Q: What does r2SCAN, harmonic, at constant volume give for monoclinic Y4NiS3 in P2/c?
A: The r²SCAN-calculated harmonic lattice heat capacity Cv at 298 K is 186.4 J/(mol K).

Q: What does r2SCAN, harmonic, at constant volume give for MgZn2S3 in Cmc21?
A: The r²SCAN-calculated harmonic lattice heat capacity Cv at 298 K is 133.8 J/(mol K).

Q: What does r2SCAN, harmonic, at constant volume give for hexagonal Sc2InSe in P63/mmc?
A: The r²SCAN-calculated harmonic lattice heat capacity Cv at 298 K is 94.0 J/(mol K).

Q: What does r2SCAN, harmonic, at constant volume give for stannite Cu2ZnSiTe4 in I-42m?
A: The r²SCAN-calculated harmonic lattice heat capacity Cv at 298 K is 189.6 J/(mol K).